Simulation summary

formula & space group & functional & remark & result \\
\hline
intermetallic La$_{2}$Ni$_{3}$ & No. 64 & r2SCAN meta-GGA & - & conventional cell volume (20 atoms) 379.0 Å³ \\
strontium bismuth oxide (Sr$_{13}$Bi$_{6}$O$_{4}$) & No. 8 & r2SCAN meta-GGA & - & conventional cell volume 1419 Å³; number of atoms in the cell 46 \\
Ag2HgGeTeS3 & Cm & r2SCAN+rVV10 & - & conventional cell volume 390.2 Å³; number of formula units Z 2; volume per atom 24.39 Å³ \\
barium zinc sulfide (Ba$_{3}$ZnS$_{4}$) & No. 36 & r2SCAN meta-GGA & - & conventional cell volume 877.8 Å³; number of formula units Z 4 \\
strontium nickel gallium oxide (SrNi$_{2}$Ga$_{2}$O$_{7}$) & No. 15 & PBE+U & - & conventional cell volume (48 atoms) 697.9 Å³ \\
intermetallic TiNbRu$_{2}$ & No. 123 & DFT (PBE) & - & conventional cell volume (Z = 1) 60.94 Å³ \\
manganese titanium nitride (MnTiN$_{2}$) & No. 194 & SevenNet-l3i5 (machine-learned potential) & not the ground state & conventional cell volume 71.46 Å³; number of formula units Z 2 \\
Na$_{2}$V$_{2}$Br$_{5}$Cl & No. 38 & vdW-DF2 & not the ground state & conventional cell volume 620.6 Å³; number of formula units Z 2 \\